Simulation summary

SrAl2O(BO3)2 [R32] / DFT-HSE06 / computed E_g^dir: 6.42 eV / density: 2.73 g/cc / E_compound − E_competing phases: 4 meV per atom
Si(NH3)H3 [No. 166] / r2SCAN+rVV10 / computed E_g^dir: 4.57 eV
CuFeCl6 [P2/m] / r2SCAN+rVV10 / computed E_g^dir: 0.76 eV
SnS4 [No. 2] / r2SCAN+rVV10 / computed E_g^dir: 1.03 eV
Ti2SiO6 [No. 5] / DFT-HSE06 / computed E_g^dir: 5.79 eV / density: 1.97 g/cc / E_compound − E_competing phases: 87 meV per atom
Ag2S [No. 63] / DFT-HSE06 / computed E_g^dir: 2.11 eV; vs expt.: Ag2S (monoclinic, P21/c): band gap 1.0 eV
SrMg2N2 [No. 164] / DFT-HSE06 / computed E_g^dir: 2.96 eV
Li3MnOF3 [No. 123] / r2SCAN+U / computed E_g^dir: 2.97 eV
TiAs2O7 [No. 15] / DFT-HSE06 / computed E_g^dir: 4.81 eV
ZrSCl [I-4m2] / DFT-HSE06 / computed E_g^dir: 0.74 eV
BaOsO5 [No. 8] / DFT-HSE06 / computed E_g^dir: 2.73 eV
Rb2NaGaAs2 [No. 49] / DFT-HSE06 / computed E_g^dir: 1.51 eV